Task: estimate the DFT (PBE) result for MgZn2HgTe4 in I-42m, #121.
Answer: unit cell volume (16 atoms) 524.6 Å³

Q: What does DFT (PBEsol) give for CrRu3 in P63/mmc, #194?
A: The volume of the conventional unit cell is 102.9 Å³, the number of atoms in the cell is 8 and the volume per atom is 12.86 Å³.

Q: What does r2SCAN+rVV10 give for K2NaInAs2 in Ibam, #72?
A: The cell volume is 688.8 Å³, the number of formula units Z is 4 and the volume per atom is 28.70 Å³.

Task: estimate the PET-OMat-S (machine-learned potential) result for Y3CoO in P4/mbm, #127.
Answer: unit-cell volume 207.6 Å³, number of atoms in the cell 10 and volume per atom 20.76 Å³